DFT results

Calculations on Pd6PtIn in #12 with r²SCAN yield a nearest neighbours (Pd–Pd) of 2.76 Å, a nearest neighbours (Pd–Pt) of 2.77 Å and a nearest neighbours (Pd–In) of 2.79 Å.
Calculations on K2PbUS4 in #10 with r²SCAN+rVV10 yield a nearest neighbours (U–S) of 2.67 Å, a nearest neighbours (Pb–S) of 2.95 Å and a nearest neighbours (K–S) of 3.10 Å.
With HSE06, we obtain for a film, in (010) orientation, of Ba2Ag2Sn (roughly 13 angstroms thick, using the ordered phase's crystallographic axes, outermost silver atoms replaced by gold) a calculated band gap of 0.0 eV.
With r²SCAN, we obtain for monoclinic KClO3 in P21/m an isochoric specific heat at 298 K of 0.759 J/(g K).